r2SCAN run on CrMnFeGa (space group F-43m) finished: density = 7.54 g/cm³
r2SCAN run on Ti36In18N17F (space group P-3m1), no spin finished: density = 6.50 g/cm³, cohesive energy = 5.27 eV/atom, states at Fermi level = 0.531 per eV per atom
r2SCAN run on Hf3 N4 (space group Pbam) finished: density = 11.81 g/cm³, cohesive energy = 7.30 eV/atom [experimental value: Hf3 N4 (cubic (c-Hf3 N4), I-43d): density = 13.06 g/cm³]
r²SCAN+U run on F1 Li2 Ni1 O2 (space group C2/m) finished: density = 4.14 g/cm³, energy above competing phases = 7 meV/atom
r2SCAN run on BaSrZrO4 (space group C2/m) finished: density = 5.61 g/cm³
r2SCAN run on Na2Sc2SnS6 (space group C2/m) finished: density = 3.05 g/cm³, energy above competing phases = 24 meV/atom, cohesive energy = 4.41 eV/atom
r²SCAN+rVV10 run on Ge12Si15Se73 glass (remark: a learned potential made the glass) finished: density = 3.83 g/cm³
r2SCAN run on Al1 Ga1 Pt1 (space group Cmce) finished: density = 9.64 g/cm³, energy above competing phases = 43 meV/atom, cohesive energy = 4.80 eV/atom, states at Fermi level = 0.33 per eV per atom